According to DFT (r2SCAN), MgNiZn (Imma) has a reflectance at a wavelength of 450 nm of 56 %, a reflectance at a wavelength of 550 nm of 51 %, a reflectance at a wavelength of 633 nm of 55 % and a reflectance at a wavelength of 650 nm of 55 %.
At the GW (G0W0 from HSE06) level, K4Na2SbBi (P-6m2) (-1.2% uniaxial strain along [1-100]) shows a calculated smallest direct gap of 0.893 eV.
At the r2SCAN+U level, graftonite-type trimanganese bis(orthophosphate) (P21/c) shows a ΔE_hull of 0.0 meV atom⁻¹ and a volumetric mass density of 3.76 g/cc. In experiments on Mn3(PO4)2 (phase not stated), the density is 3.798 g/cm³ (X-ray cell).
According to DFT (r2SCAN), ZnRh5Y6 (Immm) has a principal EFG component Vzz at the Zn site of -0.82 ×10²¹ V/m², an EFG asymmetry parameter η at the Zn site of 0.03, a magnitude of CQ(Zn) of 2.43 MHz and a highest zero-field quadrupole resonance frequency of the Zn nuclei of 0.728 MHz.
According to hybrid DFT (HSE06), CuCoIrW (F-43m) has an atomic volume of 13.4 A^3/atom.
At the hybrid DFT (HSE06) level, a Fe atom occupying an Al site (Fe_Al) in amorphous Al0.5N0.5 (mean over sites) (remark: this method failed its lab check in oxides; a learned potential made the glass; often metastable) shows a (−/2−) thermodynamic transition level above the valence band edge of 3.69 eV and a (−/2−) thermodynamic transition level below the conduction band edge of -0.17 eV.
At the DFT (r2SCAN) level, the (111) surface of NiPrGe3 (Cmmm) (no spin) shows a work function of 3.72 eV.
According to DFT (r2SCAN), SnPd2LaSb (P4/nmm) has an intraband plasma frequency of 4.16 eV, a √⟨v_F²⟩ of 4.92 ×10⁵ m/s, a resistivity–mean free path product (ρλ) of 16.3 ×10⁻¹⁶ Ω m², a lowest Drude plasma frequency of 2.48 eV, a maximum plasma energy ħω_p of 4.78 eV and an electrical resistivity times electron mean free path (ρ·λ) for transport along the best axis of 12.5 ×10⁻¹⁶ Ω m².